DFT results

Crystal	Symmetry	Functional	Computed band gap [eV]
Cl2O2ScV	Pmm2	rev-vdW-DF2	0.00